| Crystal | Space group | Case | Theory | Remark | Result | measured |
|---|---|---|---|---|---|---|
| Ca4MgN6Si2 | Fddd | Ca vacancy defect (VCa), 16g site at (0.12, 0.12, 0.47) | r2SCAN with HSE06 band edges | further charges may be stable | zero-phonon line energy E_ZPL for capture of an electron by the defect with charge -1 3.04 eV; reorganization energy for electron capture by the q = -1 defect 0.57 eV; average vibrational quantum for electron capture by a centre of charge -1 69 meV; lower bound on the HR factor for electron capture at charge -1 8.3; classical electron capture barrier for charge state -1 2.67 eV; free-to-bound emission peak (radiative electron capture, initial q = -1) 2.47 eV | - |
| La2Cu2O2TeS | P4mm | F on Te's site | r2SCAN with HSE06 band edges | - | ε(+1/−1) − Ev 0.74 eV; Ec − ε(+1/−1) 1.56 eV | - |
| Ba3Ga2Sn4 | C2/m | - | r²SCAN | - | Re εr at 633 nm wavelength 11; imaginary part of the dielectric constant at a wavelength of 633 nm 21 | - |
| F8MoRbSn2 | P-1 | - | r2SCAN+U | - | Rb 4p PDOS per atom integrated over occupied states 6.0; band center ε_4p − E_VBM of occupied Rb states -9.55 eV; Sn 5s PDOS per atom integrated over occupied states 1.7; band center ε_5s − E_VBM of occupied Sn states -3.67 eV; Sn 5p PDOS per atom integrated over occupied states 0.9; band center ε_5p − E_VBM of occupied Sn states -3.79 eV | - |
| Ga5Ni | I4/mcm | - | r²SCAN | - | cell volume per atom 15.8 A^3/atom | - |
| polar orthorhombic zirconia | - | interstitial P atom (P_i), at the chemical potential limit most favorable to the defect | r2SCAN with HSE06 band edges | - | ΔEf(q = +5) with the Fermi energy at the VBM -9.56 eV; ΔEf(q = +4) with the Fermi energy at the VBM -6.14 eV; ΔEf(q = +1) with the Fermi energy at the VBM 2.17 eV; ΔEf(q = 0) with the Fermi energy at the VBM 6.47 eV; ΔEf(q = -1) with the Fermi energy at the VBM 9.77 eV | - |
| CsMoO3(IO3) | Pna21 | - | r²SCAN | - | cell volume per atom 17.2 A^3/atom | - |
| BaN2Zr | P4/nmm | Ho-on-Ba substitution (HoBa) | r2SCAN with HSE06 band edges | further charges may be stable; 4f levels left out | Ec − ε(+1/0) 0.00 eV | - |
| MoO6W | Amm2 | Cl-on-O substitution (ClO), Wyckoff position 4e at (0.5, 0.24, 0.34) | HSE06 | further charges may be stable | ε(+1/0) − Ev 2.29 eV; Ec − ε(+1/0) 0.44 eV | - |
| BaCoEr2O5 | Immm | - | r2SCAN+U | - | compression modulus 149 GPa | - |
| Ba2IrAuGe | P4/nmm | - | r²SCAN | - | minimum Ir–Ge interatomic distance 2.51 Å; minimum Ba–Au interatomic distance 3.12 Å; minimum Ba–Ge interatomic distance 3.43 Å | - |
| HgMgS2 | Pmc21 | - | HSE06 | - | computed direct band gap 2.19 eV; computed band gap in the presence of spin-orbit coupling 2.18 eV; computed lowest direct energy gap with spin–orbit effects 2.18 eV | - |
| Li4NbO4 | I4/m | - | r²SCAN | - | Bader partial charge averaged over Li sites 0.89 e; Bader partial charge averaged over Nb sites 2.21 e; Bader partial charge averaged over O sites -1.44 e | - |
| alpha-CsHF2 | I4/mcm | electrons | HSE06 + spin-orbit coupling | - | highest power factor normalised by the relaxation time at room temperature 3.0 ×10¹⁰ W/(m K² s); highest power factor normalised by the relaxation time at 600 K 8.4 ×10¹⁰ W/(m K² s); highest power factor normalised by the relaxation time at 900 K 15 ×10¹⁰ W/(m K² s) | - |
| Y2W2Si2C | C2/m | - | r²SCAN | - | Y 4d PDOS per atom integrated over occupied states 2.1; W 5d PDOS per atom integrated over occupied states 5.0; W 5d-band center vs. EF (occupied states) -2.92 eV; Si 3p PDOS per atom integrated over occupied states 3.0; Si 3p-band center vs. EF (occupied states) -3.46 eV; C 2p PDOS per atom integrated over occupied states 3.3 | - |
| Cd2Zn | Fm-3m | - | r²SCAN | - | compression modulus 55 GPa | - |
| Fe2Pd4Pt3 | C2/m | - | r²SCAN | - | density of states at the Fermi energy 0.79 per eV per atom | - |
| Lu3Hf2N4 | R-3m | - | r²SCAN | - | cell volume per atom 13.9 A^3/atom | - |
| C14H8Cl2N2O | P-1 | - | r2SCAN+rVV10 | - | N 2p PDOS per atom integrated over occupied states 3.5; band center ε_2p − E_VBM of occupied N states -3.51 eV; Cl 3p PDOS per atom integrated over occupied states 5.0; band center ε_3p − E_VBM of occupied Cl states -3.11 eV | - |
| Cu2La3Zn7 | C2/m | Au-on-Cu substitution (AuCu), 1-in-6 replacement | r²SCAN | - | DOS within ~0.4 eV of EF 0.562 states/eV per atom | - |
| Ba6S3Se2Te(71-2) slab | C2/m | terminated by Ba4TeSeS2 (out of Ba6S3Se2Te) over Ba6S3Se2Te, from the bulk band edges | HSE06 | - | surface ionization potential 4.69 eV | - |
| MgAg2SnS4 | I222 | - | HSE06 | - | computed VBM–CBM gap 2.15 eV | - |
| Bi3In3S8 | R-3m | - | r2SCAN+rVV10 | - | computed band gap in the presence of spin-orbit coupling 0.00 eV | - |
| L12 MnNi3 | - | - | PBEsol | - | DOS within ~0.2 eV of EF 1.125 states/eV per atom; average electron speed at the Fermi level 2.224 10⁵ m/s; spin polarization near the Fermi level 13.79 %; highest spin moment of any atom 3.049 μB | ordered moment = 3.18 μB (powder, for Mn, ordered, W = 0.905, neutron diffraction) |
| Cu3O2Se2Sr2 | I4/mmm | neutral Cu self-interstitial (Cu_i), 36-atom host supercell, chemical potentials taken from the elemental phases | HSE06 | doubtful: it includes the strain energy of another functional's geometry | defect formation energy 1.16 eV | - |
| glassy aluminum silicon scandium oxide (Si/(Al+Si+Sc) = 0.25, Sc/(Al+Si+Sc) = 0.09) | - | - | r²SCAN | a learned potential made the glass | formation energy per atom (ΔEf) -3.112 eV atom⁻¹ | - |
| eulytine-type bismuth germanate | - | Ge-on-Bi antisite defect (GeBi) | r2SCAN with HSE06 band edges | - | no. of unpaired electrons for defect charge +1 0.00; no. of unpaired electrons for defect charge 0 1; no. of unpaired electrons for defect charge -1 0.00 | - |
| Ba4Sn2F | I4/mmm | - | r²SCAN | - | (ρλ)_max (worst transport axis) 63.0 ×10⁻¹⁶ Ω m² | - |
| SSe4Zn5 | R3m | F-on-S substitution (FS), at the chemical potential limit most favorable to the defect | r2SCAN with HSE06 band edges | - | ΔEf(q = +1) with the Fermi energy at the VBM -0.34 eV; ΔEf(q = -1) with the Fermi energy at the VBM 3.51 eV | - |
| SrCaAu2As2 | P-3m1 | - | r²SCAN | - | density of states at the Fermi energy including spin-orbit interaction 0.03 per eV per atom | - |
| BiBr6CsSr | P312 | - | r2SCAN+rVV10 | - | formation energy relative to the convex hull 56 meV per atom; cohesive energy 3.19 eV atom⁻¹; crystallographic density Dx 3.95 g cm⁻³; ΔEf with SOC -1.567 eV atom⁻¹ | - |
| SiTe2 (silicon ditelluride) | I-42d | - | r2SCAN+rVV10 shifted to the HSE06 gap | - | computed absorption onset energy minus bandgap 0.84 eV; photon energy at which the direct absorption coefficient reaches 10 μm⁻¹ 2.67 eV; direct optical absorption coefficient α at λ = 589 nm 0.00 per μm; ideal solar cell efficiency for a 0.5 μm thick absorber with direct absorption only 9.3 % | - |